{"formula": "Nb3V4Sn2", "sg": "P-3m1", "xc": "r2SCAN", "V–V nearest-neighbor distance [angstrom]": 2.73, "nearest-neighbour Nb–V distance [angstrom]": 2.74, "nearest-neighbour V–Sn distance [angstrom]": 2.79}
{"formula": "C14H11N3O5", "sg": "P-1", "xc": "r2SCAN+rVV10", "effective mass mn* for electrons 14° away from [110] [m_e]": 3.8, "effective mass mn* for electrons 18° away from [1−10] [m_e]": 14}
{"formula": "FePt5", "sg": "Cmmm, orthorhombic", "case": "(131) facet, FePt5-terminated, with FePt5 beneath", "xc": "r2SCAN", "tensile surface stress τ averaged over in-plane directions [N/m]": 4.1}
{"formula": "SrZn2F6", "sg": "C2/m, monoclinic", "xc": "r2SCAN", "mean atomic volume [Å³/atom]": 14.6}